* largely disordered Cu3Ba–Al2O3 interface, with 4.5 O/nm² at the interface: DFT-r2SCAN (remark: a learned potential made the glass) vacuum work function of the separated metal slab 2.361 eV
* Ca3Mn2N4 (No. 12): DFT-HSE06 theoretical smallest direct band-gap energy Eg,dir 0.14 eV
* Li2AcUF8 (No. 82): r2SCAN+U VBM offset between the two spin channels 5.70 eV, onset of opposite-spin states above the bottom of the conduction band 0.18 eV
* C5H12CuIN2S (P-1): r2SCAN+rVV10 shifted to the HSE06 gap energy at which direct absorption first reaches 1 per micrometre 4.48 eV, theoretical onset–gap separation (E_onset − E_gap) 0.21 eV, energy at which direct absorption first reaches 10 per micrometre 4.51 eV, direct optical absorption coefficient α at λ = 589 nm 0.00 per μm, maximum theoretical PV efficiency for a 0.5-micrometer-thick absorber (direct absorption only) 0.0 %